| crystal | space group | functional | remark | total spin moment [μB/formula unit] |
|---|---|---|---|---|
| La<sub>2</sub>Rh<sub>3</sub>Si<sub>5</sub> | Ibam | r2SCAN meta-GGA | - | 0.00 |
| Lu<sub>3</sub>Ni<sub>2</sub>TaO<sub>9</sub> | Pna2<sub>1</sub> | r²SCAN+U | - | 0.00 |
| Li<sub>4</sub>TaN<sub>3</sub> | Ibca | r2SCAN meta-GGA | - | 0.00 |
| ZnSeS<sub>2</sub> | Ama2 | r2SCAN meta-GGA | - | 0.00 |
| Sm<sub>5</sub>MgBi<sub>3</sub> | P6<sub>3</sub>/mcm | GGA-PBEsol | 4f moments left out | 0.00 |
| SrLaH6 | R-3m | r2SCAN meta-GGA | - | 0.00 |
| CuNi<sub>2</sub>I<sub>6</sub> | C2/m | HSEsol | not the ground state | 3.67 |
| Zr<sub>2</sub>GeTe | R3m | r2SCAN meta-GGA | - | 0.00 |
| VFeP<sub>2</sub>S<sub>6</sub> | C2 | HSE06 hybrid DFT | another spin order may be lower | 1.0 |
| Hg<sub>2</sub>GeO<sub>4</sub> | I4<sub>1</sub>/a | r²SCAN+U | - | 0.00 |
| Ni<sub>5</sub>Pd | Pmmn | r2SCAN meta-GGA | - | 4.22 |
| NaSi<sub>2</sub>P<sub>5</sub> | C2/m | r²SCAN+rVV10 | - | 0.00 |